Computed values

At the r²SCAN level, AuSc4AsTe2 (P2/m, no. 10) shows an absorption of a small sphere in water (400 to 700 nm) of 13 μm²/μm³ and an absorption of a small sphere in water (700 to 1350 nm) of 11 μm²/μm³.
According to r²SCAN+rVV10, La4As2PSe (P2/m) has an absorption of a small sphere in water (400 to 700 nm) of 9.7 μm²/μm³ and an absorption of a small sphere in water (700 to 1350 nm) of 7.4 μm²/μm³.
At the r²SCAN level, Al9Pt2Sr (I4_1/amd, no. 141) shows an absorption of a small sphere in water (400 to 700 nm) of 11 μm²/μm³ and an absorption of a small sphere in water (700 to 1350 nm) of 2.9 μm²/μm³.
At the r²SCAN level, Ca2Pt4InSb3 (P-4m2) shows an absorption of a small sphere in water (400 to 700 nm) of 25 μm²/μm³ and an absorption of a small sphere in water (700 to 1350 nm) of 7.6 μm²/μm³.
According to r²SCAN, Au3In2Bi (Cmcm) has an absorption of a small sphere in water (400 to 700 nm) of 13 μm²/μm³ and an absorption of a small sphere in water (700 to 1350 nm) of 2.5 μm²/μm³.
According to r²SCAN, Zn11Ba3 (Immm, no. 71) has an absorption of a small sphere in water (400 to 700 nm) of 17 μm²/μm³ and an absorption of a small sphere in water (700 to 1350 nm) of 4.7 μm²/μm³.
According to r²SCAN, InRu3Ta2 (P4/mmm, no. 123) has an absorption of a small sphere in water (400 to 700 nm) of 7.5 μm²/μm³ and an absorption of a small sphere in water (700 to 1350 nm) of 3.9 μm²/μm³.
According to r²SCAN, Ga3PdRu2 (Cmmm, no. 65) has an absorption of a small sphere in water (400 to 700 nm) of 14 μm²/μm³ and an absorption of a small sphere in water (700 to 1350 nm) of 6.1 μm²/μm³.
According to r²SCAN+rVV10, Zn2YbSb2 (P-3m1, no. 164) has an absorption of a small sphere in water (400 to 700 nm) of 5.7 μm²/μm³ and an absorption of a small sphere in water (700 to 1350 nm) of 3.4 μm²/μm³.
At the r²SCAN level, Ga2IrRu (P4/mmm, no. 123) shows an absorption of a small sphere in water (400 to 700 nm) of 15 μm²/μm³ and an absorption of a small sphere in water (700 to 1350 nm) of 11 μm²/μm³.
According to r²SCAN, Mg2B (R3m, no. 160) has an absorption of a small sphere in water (400 to 700 nm) of 10 μm²/μm³ and an absorption of a small sphere in water (700 to 1350 nm) of 2.5 μm²/μm³.
According to r²SCAN, SrPt2Al (Pnma) has an absorption of a small sphere in water (400 to 700 nm) of 17 μm²/μm³ and an absorption of a small sphere in water (700 to 1350 nm) of 5.0 μm²/μm³.
According to r²SCAN, AuY2Si (P2_1/m, no. 11) has an absorption of a small sphere in water (400 to 700 nm) of 21 μm²/μm³ and an absorption of a small sphere in water (700 to 1350 nm) of 6.8 μm²/μm³.
At the r²SCAN level, Sn2Cu2HfY (P-3m1, no. 164) shows an absorption of a small sphere in water (400 to 700 nm) of 14 μm²/μm³ and an absorption of a small sphere in water (700 to 1350 nm) of 6.2 μm²/μm³.
According to r²SCAN+rVV10, ZrLaSb2 (R-3m, no. 166) has an absorption of a small sphere in water (400 to 700 nm) of 13 μm²/μm³ and an absorption of a small sphere in water (700 to 1350 nm) of 7.7 μm²/μm³.
At the r²SCAN level, GaPt2La (Pnma, no. 62) shows an absorption of a small sphere in water (400 to 700 nm) of 14 μm²/μm³ and an absorption of a small sphere in water (700 to 1350 nm) of 5.0 μm²/μm³.
According to r²SCAN, Sc4PdPt5 (C2/m) has an absorption of a small sphere in water (400 to 700 nm) of 15 μm²/μm³ and an absorption of a small sphere in water (700 to 1350 nm) of 6.0 μm²/μm³.
According to r²SCAN+rVV10, Y8As3PTe3 (R-3m, no. 166) has an absorption of a small sphere in water (400 to 700 nm) of 13 μm²/μm³ and an absorption of a small sphere in water (700 to 1350 nm) of 14 μm²/μm³.
According to r²SCAN, Ga3Ag (Pmm2, no. 25) has an absorption of a small sphere in water (400 to 700 nm) of 5.3 μm²/μm³ and an absorption of a small sphere in water (700 to 1350 nm) of 2.1 μm²/μm³.
According to r²SCAN, Pd2MgCa2 (Immm, no. 71) has an absorption of a small sphere in water (400 to 700 nm) of 34 μm²/μm³ and an absorption of a small sphere in water (700 to 1350 nm) of 6.4 μm²/μm³.
At the r²SCAN+rVV10 level, AgSb (Cmcm) shows an absorption of a small sphere in water (400 to 700 nm) of 18 μm²/μm³ and an absorption of a small sphere in water (700 to 1350 nm) of 2.6 μm²/μm³.
At the r²SCAN level, Al2Ga3Ca3 (Cmcm, no. 63) shows an absorption of a small sphere in water (400 to 700 nm) of 13 μm²/μm³ and an absorption of a small sphere in water (700 to 1350 nm) of 4.5 μm²/μm³.
According to r²SCAN+rVV10, SnAg2SbS4 (Pmn2_1, no. 31) has an absorption of a small sphere in water (400 to 700 nm) of 15 μm²/μm³ and an absorption of a small sphere in water (700 to 1350 nm) of 7.8 μm²/μm³.
According to r²SCAN, Al3Ga2IrSc3 (P-62m, no. 189) has an absorption of a small sphere in water (400 to 700 nm) of 14 μm²/μm³ and an absorption of a small sphere in water (700 to 1350 nm) of 5.6 μm²/μm³.
According to r²SCAN, RhCo2Zr3 (P4/mmm, no. 123) has an absorption of a small sphere in water (400 to 700 nm) of 13 μm²/μm³ and an absorption of a small sphere in water (700 to 1350 nm) of 7.0 μm²/μm³.
According to r²SCAN, Ba2GeSi (P21/m) has an absorption of a small sphere in water (400 to 700 nm) of 12 μm²/μm³ and an absorption of a small sphere in water (700 to 1350 nm) of 4.9 μm²/μm³.
At the r²SCAN level, Pt2PdBaSi2 (P-3m1, no. 164) shows an absorption of a small sphere in water (400 to 700 nm) of 27 μm²/μm³ and an absorption of a small sphere in water (700 to 1350 nm) of 3.3 μm²/μm³.
According to r²SCAN, ScPd2Si2 (Cmc21) has an absorption of a small sphere in water (400 to 700 nm) of 17 μm²/μm³ and an absorption of a small sphere in water (700 to 1350 nm) of 5.9 μm²/μm³.
According to r²SCAN, SnZnTi (Amm2, no. 38) has an absorption of a small sphere in water (400 to 700 nm) of 13 μm²/μm³ and an absorption of a small sphere in water (700 to 1350 nm) of 4.7 μm²/μm³.
According to r²SCAN, ZnCuPt2Hf2 (Ibam, no. 72) has an absorption of a small sphere in water (400 to 700 nm) of 14 μm²/μm³ and an absorption of a small sphere in water (700 to 1350 nm) of 4.8 μm²/μm³.
At the r²SCAN level, ordered W0.25Mo0.75 (R-3m, no. 166) shows an absorption of a small sphere in water (400 to 700 nm) of 9.1 μm²/μm³ and an absorption of a small sphere in water (700 to 1350 nm) of 4.9 μm²/μm³.
At the r²SCAN+rVV10 level, YCI (C2/m) shows an absorption of a small sphere in water (400 to 700 nm) of 16 μm²/μm³ and an absorption of a small sphere in water (700 to 1350 nm) of 15 μm²/μm³.